crystal  symmetry  method  remark  result
W₂Co₃Si  P6₃/mmc, hexagonal  GGA-PBEsol  -  cell volume (12 atoms) 140.9 Å³
SrAgF₄  I4/mcm, tetragonal  HSEsol  -  cell volume 361.5 Å³; number of formula units Z 4; volume per atom 15.06 Å³
Ge₂Ga₂Se₅  P3̄m1, trigonal  rev-vdW-DF2  -  cell volume 200.0 Å³; number of formula units Z 1
Rh₆Ga₁₉  C2/m, monoclinic  revTPSS  -  cell volume (Z = 4) 1577 Å³
Pd4In3  R-3  r²SCAN  -  cell volume (hexagonal axes) 719.7 Å³; number of atoms in the cell 42
CaPu₄O₁₂  C2/m, monoclinic  r²SCAN+U  -  cell volume 549.8 Å³; number of formula units Z 2
Y₅Fe₂Zn  I4/mcm, tetragonal  r²SCAN  -  cell volume (Z = 4) 801.6 Å³
FeWP₂  P6̄m2, hexagonal  r²SCAN  -  cell volume 208.7 Å³; number of atoms in the cell 16; volume per atom 13.04 Å³
Al₄SeS₃Cl₄  P3m1, trigonal  HSE06+D3  -  cell volume 295.8 Å³; number of formula units Z 1; volume per atom 24.65 Å³
CaSnTeO₆  P312, trigonal  r²SCAN  -  cell volume 121.0 Å³; number of atoms in the cell 9; volume per atom 13.45 Å³
MgIn3  Pm-3m  vdW-DF-cx  -  cell volume (4 atoms) 98.74 Å³; volume per atom 24.68 Å³
PrAl₂Si₂  P3̄m1, trigonal  r²SCAN  -  cell volume (5 atoms) 106.6 Å³; volume per atom 21.32 Å³
MnFeF₆  R3̄, rhombohedral  r²SCAN  not the ground state  cell volume (hexagonal axes) 340.6 Å³; number of formula units Z 3
Nb₂Se₃  P2₁/m, monoclinic  PET-OMAD-S (machine-learned potential)  -  cell volume 196.4 Å³; number of formula units Z 2
TiSn₆O₈  F4̄3m, cubic  r²SCAN  -  cell volume 1211 Å³; number of atoms in the cell 60; volume per atom 20.18 Å³
alpha-manganese molybdate  C2/m, monoclinic  BLYP  -  cell volume 716.2 Å³; number of formula units Z 8; volume per atom 14.92 Å³
GeSi₇  Pmm2, orthorhombic  Tersoff (force field)  -  cell volume 162.7 Å³; number of formula units Z 1; volume per atom 20.33 Å³
disodium tungstate  Fd3̄m, cubic  MACE-MPA-0 (machine-learned potential)  -  cell volume 800.5 Å³; number of formula units Z 8
Ti₂NbAl₅  P4/mmm, tetragonal  PET-OMAD-S (machine-learned potential)  -  cell volume (Z = 1) 126.0 Å³
KHClI  Pm  DFT-LDA  -  cell volume 129.2 Å³; number of formula units Z 1
AuNbS3  P21/m  rev-vdW-DF2  -  cell volume 210.9 Å³; number of formula units Z 2
Ca₂La₄Ge₂ON  I4/mmm, tetragonal  GGA-PBEsol  -  cell volume (Z = 2) 461.2 Å³
IrCu₇  P4/mmm, tetragonal  r²SCAN  -  cell volume (Z = 1) 95.26 Å³
ordered Ba₀.₅Ca₀.₅WO₄  I4̄, tetragonal  r²SCAN  -  cell volume (24 atoms) 358.8 Å³; volume per atom 14.95 Å³